| Crystal | Space group | Case | Theory | Remark | Result |
|---|---|---|---|---|---|
| Zr2BSe | R-3m, No. 166 | spin-orbit: if heavy | r2SCAN with the coupling to phonons | - | linear specific heat coefficient γ_el (r2SCAN, incl. any SOC correction) 4.16 mJ/(mol K²) |
| Ni4Si | I4/m, No. 87 | - | r2SCAN with the coupling to phonons | - | linear specific heat coefficient γ_el (r2SCAN, incl. any SOC correction) 11.45 mJ/(mol K²) |
| TiNb6MoC8 | Fm-3m, No. 225 | spin-orbit: if heavy | r2SCAN with the coupling to phonons | - | linear specific heat coefficient γ_el (r2SCAN, incl. any SOC correction) 22.85 mJ/(mol K²) |
| Ru2GeP | P21/c | - | r2SCAN with the coupling to phonons | - | linear specific heat coefficient γ_el (r2SCAN, incl. any SOC correction) 2.94 mJ/(mol K²) |
| GaGeO2 | R3m | - | r2SCAN with the coupling to phonons | - | linear specific heat coefficient γ_el (r2SCAN, incl. any SOC correction) 1.65 mJ/(mol K²) |
| Y3ZrN4 | Cmmm, No. 65 | - | r2SCAN with the coupling to phonons | - | linear specific heat coefficient γ_el (r2SCAN, incl. any SOC correction) 3.82 mJ/(mol K²) |
| antiperovskite La3InO | Pm-3m | - | r2SCAN with the coupling to phonons | - | linear specific heat coefficient γ_el (r2SCAN, incl. any SOC correction) 7.88 mJ/(mol K²) |
| Li3La2Ni2 | Cmmm | - | r2SCAN with the coupling to phonons | - | linear specific heat coefficient γ_el (r2SCAN, incl. any SOC correction) 16.41 mJ/(mol K²) |
| ZrNbCN | P4/mmm, No. 123 | spin-orbit: if heavy | r2SCAN with the coupling to phonons | - | linear specific heat coefficient γ_el (r2SCAN, incl. any SOC correction) 6.81 mJ/(mol K²) |
| Ca6Mg2O | Fm-3m, No. 225 | - | r2SCAN with the coupling to phonons | - | linear specific heat coefficient γ_el (r2SCAN, incl. any SOC correction) 27.92 mJ/(mol K²) |
| Sc3GaN2 | P6_3/mmc, No. 194 | - | r2SCAN with the coupling to phonons | - | linear specific heat coefficient γ_el (r2SCAN, incl. any SOC correction) 10.36 mJ/(mol K²) |
| Sr3Mg6In5 | Immm, No. 71 | - | r2SCAN with the coupling to phonons | - | linear specific heat coefficient γ_el (r2SCAN, incl. any SOC correction) 28.46 mJ/(mol K²) |
| Sc5AsTe5 | C2/m | - | Eliashberg theory (on r2SCAN's linear response, with PBEsol's spin-orbit correction) | - | linear specific heat coefficient γ_el (r2SCAN, incl. any SOC correction) 13.72 mJ/(mol K²); T_c (anisotropic Eliashberg, r2SCAN, any SOC correction included) 0.0 K; EPC constant λ (r2SCAN, SOC-corrected where applicable) 0.24; r2SCAN superconducting transition temperature from isotropic Eliashberg theory including any spin-orbit correction 0.0 K; twice the first moment of the Eliashberg function α²F(ω) 88.8 meV²; r2SCAN logarithmically averaged phonon energy ħω_log, with the spin-orbit coupling correction if any 15.8 meV |
| Mo6ZnSi | Pm-3 | - | r2SCAN with the coupling to phonons | - | linear specific heat coefficient γ_el (r2SCAN, incl. any SOC correction) 10.86 mJ/(mol K²) |
| Al4Si | I4/m, No. 87 | - | r2SCAN with the coupling to phonons | - | linear specific heat coefficient γ_el (r2SCAN, incl. any SOC correction) 7.71 mJ/(mol K²) |
| Ta5N6 | P6_3/mcm, No. 193 | - | Eliashberg theory (on r2SCAN's linear response, with PBEsol's spin-orbit correction) | - | linear specific heat coefficient γ_el (r2SCAN, incl. any SOC correction) 20.34 mJ/(mol K²); T_c (anisotropic Eliashberg, r2SCAN, any SOC correction included) 19.5 K; electron-phonon coupling strength 1.21; isotropic Migdal–Eliashberg critical temperature 18.5 K; relative spread of the superconducting gap over the Fermi surface (r2SCAN, with any SOC correction) 13 %; r2SCAN London penetration depth λ_L in the clean limit, including any SOC correction 101 nm |
| PdAl2 | Fm-3m, No. 225 | spin-orbit: if heavy | r2SCAN with the coupling to phonons | - | linear specific heat coefficient γ_el (r2SCAN, incl. any SOC correction) 3.68 mJ/(mol K²) |
| La2Y | P6_3/mmc, No. 194 | spin-orbit: if heavy | r2SCAN with the coupling to phonons | relaxed again to a volume 9% larger than its try's | linear specific heat coefficient γ_el (r2SCAN, incl. any SOC correction) 56.18 mJ/(mol K²) |
| NbMoSi | Fmmm, No. 69 | spin-orbit: if heavy | r2SCAN with the coupling to phonons | - | linear specific heat coefficient γ_el (r2SCAN, incl. any SOC correction) 9.92 mJ/(mol K²) |
| Y2Tc2C3 | C2/m | - | r2SCAN with the coupling to phonons | - | linear specific heat coefficient γ_el (r2SCAN, incl. any SOC correction) 8.76 mJ/(mol K²) |
| SnP3 | R-3m, No. 166 | - | Eliashberg theory (on r2SCAN's linear response, with PBEsol's spin-orbit correction) | - | linear specific heat coefficient γ_el (r2SCAN, incl. any SOC correction) 2.72 mJ/(mol K²); T_c (anisotropic Eliashberg, r2SCAN, any SOC correction included) 0.2 K; electron-phonon coupling strength 0.36; isotropic Migdal–Eliashberg critical temperature 0.1 K; r2SCAN London penetration depth λ_L in the clean limit, including any SOC correction 63 nm; intrinsic coherence length ξ_0 (r²SCAN, SOC-corrected where applicable) 5990 nm |
| ZrTa2C2 | Immm, No. 71 | - | Eliashberg theory (on r2SCAN's linear response, with PBEsol's spin-orbit correction) | - | linear specific heat coefficient γ_el (r2SCAN, incl. any SOC correction) 4.35 mJ/(mol K²); T_c (anisotropic Eliashberg, r2SCAN, any SOC correction included) 0.0 K; electron-phonon coupling strength 0.32; isotropic Migdal–Eliashberg critical temperature 0.0 K; λ × mean-squared phonon energy from r2SCAN (SOC correction included, if any) 569 meV²; r2SCAN logarithmically averaged phonon energy ħω_log, with the spin-orbit coupling correction if any 25.3 meV |
| Mo4N2H | P-3m1, No. 164 | spin-orbit: if heavy | r2SCAN with the coupling to phonons | - | linear specific heat coefficient γ_el (r2SCAN, incl. any SOC correction) 7.60 mJ/(mol K²) |
| Ti2VC3 | Immm | - | r2SCAN with the coupling to phonons | - | linear specific heat coefficient γ_el (r2SCAN, incl. any SOC correction) 7.43 mJ/(mol K²) |